First-principles data

We ran DFT-PBEsol on ordered MgHf0.5Zr0.5O3 (space group P4/mmm) and found that its unit cell volume is 133.9 Å³ and its number of atoms in the cell is 10.

We ran r2SCAN+rVV10 on Ga2Te2Se (space group Cc) and found that its unit cell volume is 587.2 Å³ and its number of atoms in the cell is 20.

When ZrRuSi (space group Pnma) is calculated with MACE-MPA-0 (machine-learned potential), the unit cell volume is 197.5 Å³, the number of atoms in the cell is 12 and the volume per atom is 16.45 Å³.

We ran EAM (force field) on AgAl (space group P3m1) (remark: doubtful: it relaxed to a cell whose proportions differ from the given one's by over 8%) and found that its cell volume (Z = 4) is 134.3 Å³ and its volume per atom is 16.78 Å³.

We ran DFT (r2SCAN) on MgNiP (space group P4/nmm) and found that its unit cell volume (6 atoms) is 83.88 Å³ and its volume per atom is 13.98 Å³.

When ZnBr2 (space group I41/acd) is calculated with r2SCAN+rVV10, the unit cell volume is 2742 Å³ and the number of atoms in the cell is 96.

When Co2RhSi (space group R-3m) is calculated with DFT (r2SCAN), the cell volume V (hexagonal axes) is 732.6 Å³ and the number of formula units Z is 15.

We ran r2SCAN+rVV10 on Ca4SiAs (space group P4/mmm) and found that its unit-cell volume (Z = 1) is 173.7 Å³ and its volume per atom is 28.95 Å³.

When HgInVCl6 (space group C2) is calculated with r2SCAN+U+rVV10, the cell volume (18 atoms) is 570.4 Å³.

When Ni3CuGeSi3 (space group Pm) is calculated with r2SCAN+rVV10, the unit cell volume (8 atoms) is 100.2 Å³.

When TaNbBC (space group Cmcm) is calculated with DFT (r2SCAN), the unit-cell volume is 182.6 Å³ and the number of atoms in the cell is 16.

We ran PET-OMat-S (machine-learned potential) on Pt4S3Se3Te2 (space group Pm) (remark: doubtful: it relaxed to a cell whose proportions differ from the given one's by over 8%) and found that its cell volume is 286.0 Å³ and its number of formula units Z is 1.

We ran DFT (r2SCAN) on ZrTa2C3 (space group P21/m) and found that its unit cell volume (12 atoms) is 140.1 Å³.

When NiMoF6 (space group R-3) is calculated with r2SCAN+U, the unit cell volume (hexagonal axes) is 309.4 Å³ and the number of formula units Z is 3.

We ran hybrid DFT (HSE06) on Ti2MoSn (space group P4/mmm) and found that its cell volume is 68.22 Å³ and its number of formula units Z is 1.

We ran DFT-PBE on YMnGa (space group P4/nmm) and found that its conventional cell volume (Z = 2) is 121.6 Å³.

When MoIn3Al8Sb12 (space group P1) is calculated with r2SCAN+rVV10, the cell volume is 732.7 Å³, the number of formula units Z is 1 and the volume per atom is 30.53 Å³.

When TaMoRuRh5 (space group Pmm2) is calculated with SevenNet-0 (machine-learned potential), the unit-cell volume (Z = 1) is 118.1 Å³.

When ordered Hg0.2Zn0.8S0.2Se0.8 (space group F222) is calculated with DFT (LDA), the volume of the unit cell (40 atoms) is 880.8 Å³.

When Sr2AlSbO5 (space group Pca2_1) is calculated with DFT (r2SCAN), the unit-cell volume is 568.1 Å³, the number of formula units Z is 4 and the volume per atom is 15.78 Å³.

When Na3AsS4 (sodium thioarsenate) (space group P-42_1c) is calculated with PBE+D3, the conventional cell volume (Z = 2) is 351.1 Å³ and the volume per atom is 21.94 Å³.

We ran DFT (LDA) on Ni2B (space group P63/mmc) and found that its volume of the unit cell is 52.40 Å³, its number of formula units Z is 2 and its volume per atom is 8.734 Å³.

We ran hybrid DFT (HSE06) on V3Co2 (space group C2/c) and found that its unit-cell volume (20 atoms) is 236.5 Å³.

When RbKSrCr2O8 (space group R3m) is calculated with DFT (r2SCAN), the volume of the unit cell (hexagonal axes) is 602.7 Å³ and the number of formula units Z is 3.

We ran rigid-ion Morse (force field) on BaCoO2 (space group P4/nmm) (remark: not the ground state) and found that its unit cell volume is 121.3 Å³, its number of atoms in the cell is 8 and its volume per atom is 15.16 Å³.

When Co2Pt2PdMn2Ni (space group C2/m) is calculated with PET-OMat-S (machine-learned potential), the unit cell volume (Z = 2) is 211.0 Å³ and the volume per atom is 13.19 Å³.

When EuMnSbF (space group Pmmn) is calculated with PET-OMat-S (machine-learned potential) (remark: doubtful: it relaxed to a cell whose proportions differ from the given one's by over 8%), the cell volume (8 atoms) is 184.3 Å³.

When Ta3Mo5 (space group C2) is calculated with EAM (force field), the cell volume V is 262.5 Å³, the number of formula units Z is 2 and the volume per atom is 16.41 Å³.

We ran optB88-vdW on Cu (copper) and found that its volume of the conventional unit cell is 47.76 Å³ and its number of atoms in the cell is 4.

We ran DFT (r2SCAN) on FeRhAl2 (space group P4/mmm) and found that its conventional cell volume (Z = 1) is 51.52 Å³.

When InGa3P3Sb (space group R3m) is calculated with HISS, the cell volume (hexagonal axes) is 558.4 Å³, the number of formula units Z is 3 and the volume per atom is 23.27 Å³.

We ran DFT-PBEsol on GaAlNP (space group Pmm2) and found that its cell volume V (4 atoms) is 60.29 Å³.